Crystal; Space group; Method; Fully spin-polarised energy range at the top of the valence band [eV]; E_CBM(opposite spin) − E_CBM [eV]
barium manganese uranium oxide Ba2MnUO6; Fm-3m, #225; r2SCAN+U; 1.60; 0.21
C14H12CuN4O4; C2/c, #15; r2SCAN+rVV10; 0.61; 0.71
VO2; P21/c; r2SCAN+U; 1.95; 1.05
calcium chromium oxide Ca2Cr2O7; P-1, #2; r2SCAN+U; 2.14; 0.94
cesium sodium plutonium chloride Cs2NaPuCl6; I4/m, #87; r2SCAN+U; 1.87; 1.68
sodium copper fluoride Na2CuF4; P21/c, #14; r2SCAN+U; 0.43; 2.17
thallium iron palladium bromide TlFe2PdBr8; Cm, #8; r2SCAN+U+rVV10; 0.51; 0.18
manganese niobium vanadium oxide Mn2Nb3VO12; Pc, #7; r2SCAN+U; 1.45; 0.26
Cr2P3TeO12; Cc, #9; r2SCAN+U; 0.71; 0.06
mitscherlichite (K2CuCl4·2H2O); -; r2SCAN+U; 0.27; 3.38
PaCs2Br5Cl; I4mm, #107; r2SCAN+rVV10; 2.41; 0.48
potassium mercury neptunium oxide K2HgNp3O12; C2/m, #12; r²SCAN; 0.34; 0.02